DFT results

When Ca2MgAg3 [R-3m] is calculated with PBEsol, the unit-cell volume (hexagonal axes) is 397.1 Å³ and the number of atoms in the cell is 18.